Simulation summary

Ir5CaSi3 (#123) by DFT-r2SCAN -> density 13.12 g/cm³, energy above competing phases 260 meV/atom, cohesive energy 6.31 eV/atom, states at Fermi level 0.37 per eV per atom
V12FeAl3 (Pmmm) by DFT-r2SCAN -> density 5.81 g/cm³
TlKGe2H6 (#6) by DFT-HSE06 -> density 3.672 g/cm³, mean distance to the nearest neighbour 1.842 Å, lattice constant a 4.950 Å, lattice constant b 5.425 Å, lattice constant c 7.037 Å, β of the conventional cell 109.2 °
Sc4As3Te (#194) by DFT-r2SCAN -> density 5.10 g/cm³, energy above competing phases 1 meV/atom, cohesive energy 4.95 eV/atom, states at Fermi level 0.23 per eV per atom
VSn2 (Fddd) by DFT-r2SCAN -> density 7.71 g/cm³
V4Ti2C5 (#10) by DFT-r2SCAN -> density 5.43 g/cm³, energy above competing phases 52 meV/atom, cohesive energy 6.73 eV/atom, states at Fermi level 0.47 per eV per atom
Ni4S (#114) by DFT-PBEsol -> density 8.261 g/cm³, mean distance to the nearest neighbour 2.161 Å, lattice constant a 4.626 Å, lattice constant c 5.013 Å, mean distance from the Ni site to its 2 nearest neighbours 2.174 Å
YAu5Al2 (Immm) by DFT-r2SCAN -> density 12.3 g/cm³
Zn2HgSe3 (#9) by r²SCAN+rVV10 -> density 6.44 g/cm³, energy above competing phases 15 meV/atom, cohesive energy 2.64 eV/atom
amorphous Mg49Si45Ti6 oxynitride with 29% N by a learned potential -> density 2.849 g/cm³, number density 83.299 atoms/nm³, mean coordination of the cations 4.460
amorphous Al77Hf15Zr8 oxide by r²SCAN+rVV10 (remark: a learned potential made the glass) -> density 4.612 g/cm³, Young's modulus 163.980 GPa, mean coordination of the cations 5.060, mean bond length 1.898 Å, formation energy -3.347 eV/atom
Sr3SiCl2 (#71) by r²SCAN+rVV10 -> density 3.27 g/cm³, energy above competing phases 32 meV/atom, cohesive energy 3.87 eV/atom
glassy Hf0.82La0.18O1.12N0.527 by r²SCAN+rVV10 (remark: a learned potential made the glass) -> density 9.170 g/cm³, Young's modulus 146.583 GPa, mean coordination of the cations 6.088, mean bond length 2.208 Å, formation energy -3.070 eV/atom
MoMg3N4 (#2) by DFT-r2SCAN -> density 4.52 g/cm³, energy above competing phases 91 meV/atom
Pt2Ga3 (R-3m) by r²SCAN+rVV10 -> density 13.08 g/cm³, cohesive energy 4.59 eV/atom, states at Fermi level 0.279 per eV per atom
L12 Fe3Ni (Pm-3m) by DFT-r2SCAN -> density 8.06 g/cm³, energy above competing phases 85 meV/atom, cohesive energy 4.64 eV/atom, states at Fermi level 0.97 per eV per atom
Al4Cu (#139) by DFT-r2SCAN -> density 3.84 g/cm³, energy above competing phases 55 meV/atom, cohesive energy 3.72 eV/atom, states at Fermi level 0.34 per eV per atom
GaCuSrGe2 (#119) by DFT-r2SCAN -> density 6.15 g/cm³
Fe2Lu3Si3 (#63) by DFT-r2SCAN -> density 8.59 g/cm³, energy above competing phases 7 meV/atom, cohesive energy 5.19 eV/atom, states at Fermi level 0.33 per eV per atom
CoBaAs2 (#42) by DFT-r2SCAN -> density 6.16 g/cm³
amorphous Cu70Mo30 by DFT-r2SCAN (remark: a learned potential made the glass) -> density 9.292 g/cm³, mean coordination 12.347, mean bond length 2.647 Å, formation energy 0.234 eV/atom
Ga2AgNaO4 (#164) by DFT-r2SCAN -> density 6.26 g/cm³, energy above competing phases 7 meV/atom, cohesive energy 4.36 eV/atom
amorphous Zn58Sn25In10Ge7 oxide by r²SCAN+rVV10 (remark: a learned potential made the glass) -> density 6.111 g/cm³, Young's modulus 109.885 GPa, mean coordination of the cations 4.936, mean bond length 2.026 Å, formation energy -1.674 eV/atom
glassy (SiO2)0.795(Al2O3)0.133(La2O3)0.072 by r²SCAN+rVV10 (remark: a learned potential made the glass) -> density 3.036 g/cm³, Young's modulus 75.995 GPa, mean coordination of the cations 4.325, mean bond length 1.818 Å, formation energy -3.116 eV/atom
melt-quenched amorphous Ni59Fe17Co6P18 by DFT-r2SCAN (remark: a learned potential made the glass) -> density 7.989 g/cm³, mean coordination 12.035, mean bond length 2.489 Å, formation energy -0.189 eV/atom
amorphous Ta62Si38 oxide by r²SCAN+rVV10 (remark: a learned potential made the glass) -> density 5.606 g/cm³, Young's modulus 76.404 GPa, mean coordination of the cations 4.891, mean bond length 1.837 Å, formation energy -2.995 eV/atom
Ti4Nb3C2N5 (R-3m) by DFT-r2SCAN -> density 6.56 g/cm³, energy above competing phases 49 meV/atom, cohesive energy 6.95 eV/atom, states at Fermi level 0.40 per eV per atom
Zr4N3 (#123) by DFT-PBEsol -> density 7.16 g/cm³, energy above competing phases 54 meV/atom, states at Fermi level 0.65 per eV per atom
MgVSiO4 (Imma) by r²SCAN+U -> density 4.09 g/cm³, energy above competing phases 29 meV/atom
InBi3S6 (#206) by r²SCAN+rVV10 -> density 5.87 g/cm³, energy above competing phases 63 meV/atom, cohesive energy 3.33 eV/atom
Ba6Ca2RuIr3O18 (Cm) by DFT-r2SCAN -> density 7.05 g/cm³
Al6CuRh (#225) by DFT-r2SCAN -> density 4.707 g/cm³, mean distance to the nearest neighbour 2.736 Å, lattice constant a 7.738 Å, mean distance from the Rh site to its 12 nearest neighbours 2.736 Å